With PET-OMAD-S (machine-learned potential), we obtain for cubic KCdF3 (Pm-3m) a unit-cell volume (Z = 1) of 84.67 Å³ and a volume per atom of 16.93 Å³.
Calculations on In4Ga3N6As (R3m, #160) with GFN1-xTB (tight binding) yield a conventional cell volume (hexagonal axes) of 672.1 Å³ and a number of atoms in the cell of 42.
Calculations on Ni2Si (Fm-3m) with r2SCAN meta-GGA yield a volume of the unit cell of 145.8 Å³ and a number of atoms in the cell of 12.
With r2SCAN+rVV10, we obtain for potassium scandium sulfide (K8ScS4) (F-43m, #216) a unit cell volume of 2129 Å³, a number of formula units Z of 4 and a volume per atom of 40.95 Å³.
With r2SCAN meta-GGA, we obtain for the Ni-Cu compound Ni3Cu (I4/mmm, #139) a volume of the conventional unit cell (Z = 2) of 85.68 Å³.
Calculations on LuFeC2 (Amm2) with DFT (PBE) yield a unit cell volume of 93.02 Å³ and a number of atoms in the cell of 8.
With r2SCAN meta-GGA, we obtain for strontium cobalt palladium silicide (Sr2CoPd2Si) (C2/m, #12) a conventional cell volume of 233.5 Å³ and a number of formula units Z of 2.
Calculations on beryllium hydride (BeH2) (I-42d, #122) with r2SCAN+rVV10 yield a unit cell volume of 94.88 Å³, a number of atoms in the cell of 12 and a volume per atom of 7.907 Å³.
Calculations on B2 NiGa (Pm-3m, #221) with OFR2 yield a cell volume V of 23.68 Å³, a number of atoms in the cell of 2 and a volume per atom of 11.84 Å³.
Calculations on BiHf7O16 (P1) with r2SCAN meta-GGA yield a unit cell volume (Z = 2) of 549.6 Å³.
Calculations on lead tin sulfide (PbSnS2) (Pmm2, #25) with DFT-LDA yield a unit-cell volume of 96.20 Å³ and a number of atoms in the cell of 4.
With RPBE, we obtain for beta-FeSi2 a cell volume of 609.6 Å³ and a number of atoms in the cell of 48.
Calculations on W2Nb2Si3Ge (Pm) with PET-OMAD-S (machine-learned potential) yield a cell volume V of 124.3 Å³ and a number of formula units Z of 1.
With GFN1-xTB (tight binding), we obtain for In2Ga2As3P (P3m1, #156) a unit cell volume (8 atoms) of 198.1 Å³ and a volume per atom of 24.76 Å³.
Calculations on Ti5Nb5Ge6 (Amm2) with r2SCAN meta-GGA yield a volume of the conventional unit cell (Z = 2) of 520.3 Å³.
With r2SCAN+U, we obtain for tungsten molybdenum oxide (WMoO6) (P2_1/c, #14) a unit cell volume of 425.6 Å³ and a number of formula units Z of 4.
Calculations on barium iron bismuth oxide (Ba2FeBiO6) (Fm-3m, #225) with MS-B86bl (remark: not the ground state) yield a volume of the unit cell of 583.8 Å³ and a number of formula units Z of 4.
Calculations on calcium tin oxide (Ca2Sn3O8) (P6_3mc, #186) with r2SCAN meta-GGA yield a cell volume V of 368.9 Å³ and a number of atoms in the cell of 26.
Calculations on PbSe (F-43m) with rVV10 yield a unit cell volume of 326.4 Å³ and a number of formula units Z of 4.
Calculations on sodium manganese vanadium fluoride (NaMnVF6) (P4_2nm, #102) with MACE-MPA-0 (machine-learned potential) yield a volume of the conventional unit cell of 247.4 Å³, a number of atoms in the cell of 18 and a volume per atom of 13.75 Å³.
Calculations on NHF6 (I-42m) with r2SCAN+rVV10 yield a volume of the conventional unit cell (16 atoms) of 207.0 Å³ and a volume per atom of 12.94 Å³.
Calculations on Li2WO3(TeO3) (P3, #143) with r2SCAN+rVV10 yield a volume of the unit cell (Z = 1) of 111.8 Å³.
With DFT (PBEsol), we obtain for hafnium indium silicide (Hf2InSi2) (Immm, #71) a unit-cell volume of 177.4 Å³, a number of atoms in the cell of 10 and a volume per atom of 17.74 Å³.
With r2SCAN+rVV10, we obtain for Sn3NbS2Se3 (P3m1, #156) a cell volume (Z = 1) of 220.4 Å³.
Calculations on Sc2CF2 (P-3m1) with rVV10 yield a unit cell volume (Z = 1) of 63.12 Å³.
With optB88-vdW+U, we obtain for MgZn4S3Se2 (R3m, #160) a conventional cell volume (hexagonal axes) of 647.2 Å³ and a number of formula units Z of 3.
Calculations on platinum palladium nickel silicide (Pt2PdNiSi4) (Pm, #6) with MACE-MPA-0 (machine-learned potential) yield a unit cell volume of 114.7 Å³, a number of formula units Z of 1 and a volume per atom of 14.34 Å³.
With r2SCAN+U, we obtain for NaGeWO5 (C2/c, #15) a cell volume (32 atoms) of 406.7 Å³ and a volume per atom of 12.71 Å³.
Calculations on InGa4As3Bi2 (R3m) with DFT (PBEsol) yield a volume of the conventional unit cell (hexagonal axes) of 819.4 Å³ and a number of atoms in the cell of 30.
Calculations on magnesium mercury zinc oxide (MgHgZn2O4) (P3m1, #156) with MACE-MPA-0+D3(BJ) (machine-learned potential) yield a unit cell volume of 106.5 Å³ and a number of formula units Z of 1.
With PET-OMAD-S (machine-learned potential), we obtain for the Au-In-Sn compound AuInSn (P4/nmm, #129) a cell volume (Z = 2) of 134.8 Å³ and a volume per atom of 22.47 Å³.
With MACE-MPA-0 (machine-learned potential), we obtain for the V-Co-Al compound VCo4Al3 (P4/mmm, #123) a conventional cell volume of 93.26 Å³ and a number of formula units Z of 1.